We ran r²SCAN on Ti2NbC [C2/m] and found that its electron phonon coupling lambda is 0.66, its three lowest branches share of lambda is 70 %, its superconducting temperature is 3.7 K, its superconducting temperature anisotropic is 4.6 K, its superconducting temperature by McMillan's formula is 4.3 K and its superconducting temperature by Allen and Dynes formula is 4.4 K.
We ran r²SCAN on orthorhombic RhLaCa2 [No. 63] and found that its electron phonon coupling lambda is 0.14, its three lowest branches share of lambda is 26 %, its superconducting temperature is 0.00 K, its superconducting temperature anisotropic is 0.00 K, its Sommerfeld coefficient with phonon enhancement is 4.2 mJ/(K² mol of formula units) and its states of both spins at Fermi level is 0.39 per eV per atom.
We ran r²SCAN on Heusler GaCu2Sc [No. 225] and found that its electron phonon coupling lambda is 0.36, its three lowest branches share of lambda is 57 %, its superconducting temperature is 0.00 K, its superconducting temperature anisotropic is 0.00 K, its Sommerfeld coefficient with phonon enhancement is 4.2 mJ/(K² mol of formula units) and its states of both spins at Fermi level is 0.33 per eV per atom.
We ran PBEsol + SOC on cubic Pd3Te4 [No. 227] and found that its electron phonon coupling lambda is 0.47, its three lowest branches share of lambda is 21 %, its superconducting temperature is 0.51 K, its superconducting temperature anisotropic is 0.58 K, its superconducting temperature by McMillan's formula is 0.62 K and its superconducting temperature by Allen and Dynes formula is 0.63 K. In experiments on Pd1.5Te2 (alloy), the superconducting temperature is 2.21 K.
When hexagonal InPtLa [No. 189] is calculated with PBEsol + SOC, the electron phonon coupling lambda is 0.43, the three lowest branches share of lambda is 20 %, the superconducting temperature is 0.33 K, the superconducting temperature anisotropic is 0.34 K, the superconducting temperature by McMillan's formula is 0.38 K and the superconducting temperature by Allen and Dynes formula is 0.39 K.
When Ti2GeSi [P21/m] is calculated with r²SCAN, the electron phonon coupling lambda is 0.12, the three lowest branches share of lambda is 15 %, the superconducting temperature is 0.00 K, the superconducting temperature anisotropic is 0.00 K, the Sommerfeld coefficient with phonon enhancement is 2.4 mJ/(K² mol of formula units) and the states of both spins at Fermi level is 0.23 per eV per atom.
When tetragonal Pt2PdSc [No. 123] is calculated with r²SCAN, the electron phonon coupling lambda is 0.31, the three lowest branches share of lambda is 44 %, the superconducting temperature is 0.00 K, the superconducting temperature anisotropic is 0.00 K, the Sommerfeld coefficient with phonon enhancement is 9.4 mJ/(K² mol of formula units) and the states of both spins at Fermi level is 0.76 per eV per atom.
We ran r²SCAN on hexagonal Ag2Ba [No. 191] and found that its electron phonon coupling lambda is 0.21, its three lowest branches share of lambda is 56 %, its superconducting temperature is 0.00 K, its superconducting temperature anisotropic is 0.00 K, its Sommerfeld coefficient with phonon enhancement is 2.9 mJ/(K² mol of formula units) and its states of both spins at Fermi level is 0.34 per eV per atom.
When cubic GaCo3 [No. 225] is calculated with PBEsol, the electron phonon coupling lambda (carriers by spin, minority) is 0.49 and the transport electron phonon coupling (carriers by spin, minority) is 0.54.
When Au2HfIn [Fm-3m] is calculated with PBEsol + SOC, the electron phonon coupling lambda is 0.51, the three lowest branches share of lambda is 60 %, the superconducting temperature is 0.50 K, the superconducting temperature anisotropic is 0.50 K, the superconducting temperature by McMillan's formula is 0.58 K and the superconducting temperature by Allen and Dynes formula is 0.59 K.
When tetragonal NiThSi [No. 109] is calculated with PBEsol + SOC, the electron phonon coupling lambda is 0.64, the three lowest branches share of lambda is 31 %, the superconducting temperature is 2.6 K, the superconducting temperature anisotropic is 2.7 K, the superconducting temperature by McMillan's formula is 3.0 K and the superconducting temperature by Allen and Dynes formula is 3.0 K.
When TiP-type HfP [P63/mmc] is calculated with r²SCAN, the electron phonon coupling lambda is 0.26, the three lowest branches share of lambda is 21 %, the superconducting temperature is 0.00 K, the superconducting temperature anisotropic is 0.00 K, the Sommerfeld coefficient with phonon enhancement is 1.7 mJ/(K² mol of formula units) and the states of both spins at Fermi level is 0.28 per eV per atom.
When tetragonal YSi3 [No. 139] is calculated with r²SCAN, the electron phonon coupling lambda is 0.61, the three lowest branches share of lambda is 15 %, the superconducting temperature is 3.6 K, the superconducting temperature anisotropic is 3.7 K, the superconducting temperature by McMillan's formula is 4.0 K and the superconducting temperature by Allen and Dynes formula is 4.1 K.
We ran r²SCAN on CaAu5 [F-43m] and found that its electron phonon coupling lambda is 0.53, its three lowest branches share of lambda is 39 %, its superconducting temperature is 0.45 K, its superconducting temperature anisotropic is 0.50 K, its superconducting temperature by McMillan's formula is 0.51 K and its superconducting temperature by Allen and Dynes formula is 0.52 K. As measured, it has a superconducting temperature of 0.38 K (AuBe5 type).
We ran PBEsol + SOC on Nb3Te2 [I4/mmm] and found that its electron phonon coupling lambda is 0.43, its three lowest branches share of lambda is 26 %, its superconducting temperature is 0.45 K, its superconducting temperature anisotropic is 0.55 K, its superconducting temperature by McMillan's formula is 0.53 K and its superconducting temperature by Allen and Dynes formula is 0.54 K.
We ran PBEsol + SOC on rhombohedral InBi2Se4 [No. 166] and found that its electron phonon coupling lambda is 2.56, its three lowest branches share of lambda is 23 %, its superconducting temperature is 17 K, its superconducting temperature anisotropic is 17 K, its superconducting temperature by McMillan's formula is 13 K and its superconducting temperature by Allen and Dynes formula is 16 K.
We ran r²SCAN on Ti5CN4 [R-3m] and found that its electron phonon coupling lambda is 0.65, its three lowest branches share of lambda is 29 %, its superconducting temperature is 8.1 K, its superconducting temperature anisotropic is 8.4 K, its superconducting temperature by McMillan's formula is 9.0 K and its superconducting temperature by Allen and Dynes formula is 9.2 K.
We ran r²SCAN on tetragonal Al4IrGe [No. 141] and found that its electron phonon coupling lambda is 0.38, its three lowest branches share of lambda is 19 %, its superconducting temperature is 0.25 K, its superconducting temperature anisotropic is 0.26 K, its superconducting temperature by McMillan's formula is 0.30 K and its superconducting temperature by Allen and Dynes formula is 0.31 K.
When trigonal Al2Pt3PdY2 [No. 156] is calculated with r²SCAN, the electron phonon coupling lambda is 0.35, the three lowest branches share of lambda is 26 %, the superconducting temperature is 0.00 K, the superconducting temperature anisotropic is 0.00 K, the Sommerfeld coefficient with phonon enhancement is 12 mJ/(K² mol of formula units) and the states of both spins at Fermi level is 0.49 per eV per atom.
We ran r²SCAN on hexagonal AlInNb4C2 [No. 187] and found that its electron phonon coupling lambda is 0.41, its three lowest branches share of lambda is 12 %, its superconducting temperature is 0.54 K, its superconducting temperature anisotropic is 0.60 K, its superconducting temperature by McMillan's formula is 0.63 K and its superconducting temperature by Allen and Dynes formula is 0.64 K.
We ran PBEsol on Fe3Al [Immm] and found that its electron phonon coupling lambda (carriers by spin, minority) is 0.74 and its transport electron phonon coupling (carriers by spin, minority) is 0.74.
We ran PBEsol + SOC on indium monoantimonide-IV [No. 63] and found that its electron phonon coupling lambda is 0.61, its three lowest branches share of lambda is 18 %, its superconducting temperature is 1.3 K, its superconducting temperature anisotropic is 1.3 K, its superconducting temperature by McMillan's formula is 1.5 K and its superconducting temperature by Allen and Dynes formula is 1.5 K. Experiment gives InSb (like A5) a superconducting temperature of 4.8 K (metastable, quenched from 170 kbar into liquid nitrogen).
When Ti3S4 [P63/m] is calculated with r²SCAN, the electron phonon coupling lambda is 0.22, the three lowest branches share of lambda is 10 %, the superconducting temperature is 0.00 K, the superconducting temperature anisotropic is 0.00 K, the Sommerfeld coefficient with phonon enhancement is 5.4 mJ/(K² mol of formula units) and the states of both spins at Fermi level is 0.27 per eV per atom.
When Pd5ZnS [P4/mmm] is calculated with r²SCAN, the electron phonon coupling lambda is 0.31, the three lowest branches share of lambda is 41 %, the superconducting temperature is 0.00 K, the superconducting temperature anisotropic is 0.00 K, the Sommerfeld coefficient with phonon enhancement is 7.1 mJ/(K² mol of formula units) and the states of both spins at Fermi level is 0.33 per eV per atom.